First-principles data

1. Zr2OsPtSb2 (I-42d): r²SCAN electron effective mass mn* (density of states) 2.0 m_e, effective density of states in the conduction band at 300 K 7.2e+19 per cm³, energy separation to the next conduction band 0.00 eV, effective hole mass 1.2 m_e, effective hole mass for density of states calculations 3.3 m_e, 300 K effective density of valence-band states NV 1.5e+20 per cm³
2. AlB2-type YSi₂(101̄1)/CuGaSe₂(110): r2SCAN+rVV10 with HSE06 band edges (remark: this method failed a lab check: a barrier's change between two metals on one substrate) φBn 0.54 eV, φBp 0.82 eV
3. Rh₆Zn₅Ge (Cmmm): r²SCAN bulk modulus K 201 GPa
4. KCu₂H₃ (Cmcm): HSE06 calculated Eg (direct) 3.00 eV, calculated Eg (with SOC) 2.65 eV
5. AgSO₃F (P2₁), V_F center, Wyckoff site 2a, (x, y, z) = (0.24, 0.76, 0.62), atomic chemical potentials minimizing the defect formation energy: r2SCAN with HSE06 band edges defect formation energy E^f for a mid-gap Fermi level 0.72 eV
6. TiNi₈ (I4/mmm): r²SCAN elastic tensor component C11 372 GPa, elastic tensor component C12 94.3 GPa, elastic tensor component C13 174 GPa, elastic tensor component C33 298 GPa, elastic tensor component C44 141 GPa, elastic tensor component C66 62.2 GPa
7. Ti₆CN₂ (P4₂/mnm): r²SCAN percentage lattice strain Δa/a at 1% volume dilatation 0.35, percent expansion of the c axis for 1% volume expansion 0.31
8. Ti₆IrIn (Pm3̄): r²SCAN absolute value of the spin moment μS at the Ti site (SOC included) 0.29 Bohr magnetons
9. LaAl (Cmcm), (100) surface: r²SCAN workfunction 2.3 eV
10. CoCr₂TiO₆ (R3): r2SCAN+U 300 K effective density of valence-band states NV 2.3e+21 per cm³, energy separation to the next valence band of the same spin 0.00 eV, magnitude of the VBM offset between spin channels 0.54 eV
11. Ba₂Mg₅Ag₅ (Pmmm): r²SCAN bulk modulus K 42 GPa
12. PaTe₂ (P3̄m1): r2SCAN+rVV10 (remark: the magnetic order is undecided) largest atomic magnetic moment 1.02 Bohr magnetons, magnetisation μ0M 0.00 T, lowest energy among non-FM spin configurations, referenced to FM -1 meV per magnetic atom